RbTbTe2 in R-3m by HSE06 (remark: 4f levels left out) → calculated direct band gap 2.91 eV, calculated E_gap with SO coupling 1.63 eV, calculated min. direct gap (incl. SOC) 2.59 eV
K3PaO4 in Cmmm by HSE06 → calculated direct band gap 4.79 eV, calculated E_gap with SO coupling 4.65 eV, calculated min. direct gap (incl. SOC) 4.65 eV
BiMgZnInO6 in R3 by HSE06 → calculated direct band gap 2.32 eV, calculated E_gap with SO coupling 2.19 eV
K2HgUI6 in R3 by HSE06 → calculated direct band gap 1.98 eV
HfZrON2 in Ibca by HSE06 → calculated direct band gap 2.98 eV, calculated E_gap with SO coupling 2.83 eV
C16H12N6S4Zn in P-1 by r2SCAN+rVV10 → calculated direct band gap 3.47 eV
KBePO4 in Pna21 by HSE06 → calculated direct band gap 7.21 eV, calculated E_gap with SO coupling 7.21 eV
CrSbTe3 in Pnma by r2SCAN+rVV10 → calculated direct band gap 0.76 eV, calculated E_gap with SO coupling 0.54 eV
Sm2Ta2O7Cl2 in C2/m by HSE06 (remark: 4f levels left out) → calculated direct band gap 4.72 eV, calculated E_gap with SO coupling 4.60 eV, calculated min. direct gap (incl. SOC) 4.64 eV
YIF8 in I-4m2 by r2SCAN+rVV10 → calculated direct band gap 4.36 eV
Mn3Cr(PO4)6 in R3 by r2SCAN+U → calculated direct band gap 0.44 eV
KCuBr3 in P2_1/c by r2SCAN+rVV10 → calculated direct band gap 0.93 eV